Ca₂(O₂)F₂ in #12; AFQMC on cohesion (with the RPA's size correction); AFQMC cohesive energy 4.99 eV atom⁻¹; ratio of the correlation contribution to the total cohesive energy 32 %
CaMg₂(PO₄)₂ in #147; AFQMC on cohesion (with the RPA's size correction); AFQMC cohesive energy 5.56 eV atom⁻¹; ratio of the correlation contribution to the total cohesive energy 32 %
CuAl₂PN₄ in #121; AFQMC on cohesion (with the RPA's size correction); AFQMC cohesive energy 5.22 eV atom⁻¹; ratio of the correlation contribution to the total cohesive energy 43 %
AlSiCN in #33; AFQMC on cohesion (with the RPA's size correction); AFQMC cohesive energy 6.05 eV atom⁻¹; ratio of the correlation contribution to the total cohesive energy 33 %